Computed values

At the DFT (r2SCAN) level, MoMnGa<sub>8</sub> [Pm-3m] shows a volume of the unit cell of 184.0 Å³ and a number of formula units Z of 1. At the MACE-MPA-0 (machine-learned potential) level, MnVO4 [P21/c] shows a cell volume of 128.4 Å³ and a number of formula units Z of 2. At the DFT (r2SCAN) level, Mn4Pd5 [I4/mmm] (remark: not the ground state) shows a conventional cell volume (Z = 2) of 270.9 Å³. At the PET-OMAD-S (machine-learned potential) level, GeSi<sub>2</sub>O<sub>6</sub> [C2] shows a unit cell volume (Z = 2) of 235.8 Å³. According to DFT-PBE, gallium monoarsenide (GaAs) has a unit-cell volume of 191.5 Å³ and a number of atoms in the cell of 8. At the DFT (r2SCAN) level, WPt<sub>3</sub> [P4/mmm] shows a cell volume V (4 atoms) of 61.41 Å³. At the DFT (r2SCAN) level, CaSn<sub>2</sub> [R-3m] shows a conventional cell volume (hexagonal axes, 9 atoms) of 283.5 Å³ and a volume per atom of 31.50 Å³. At the SevenNet-0 (machine-learned potential) level, Be<sub>3</sub>CaO<sub>4</sub> [Amm2] shows a volume of the unit cell (Z = 2) of 157.1 Å³. At the PET-MAD-S 1.6 (machine-learned potential) level, AlIn [Pmma] shows a volume of the conventional unit cell (4 atoms) of 83.39 Å³ and a volume per atom of 20.85 Å³. At the PET-MAD-S 1.6 (machine-learned potential) level, In5AlN4As2 [Cm] shows a volume of the conventional unit cell (24 atoms) of 432.1 Å³. According to DFT (r2SCAN), CdZn3S4 [P-4m2] has a volume of the unit cell of 167.2 Å³, a number of formula units Z of 1 and a volume per atom of 20.90 Å³. At the PET-MAD-S 1.6 (machine-learned potential) level, zinc-blende gallium mononitride [F-43m] shows a cell volume of 90.98 Å³ and a number of atoms in the cell of 8.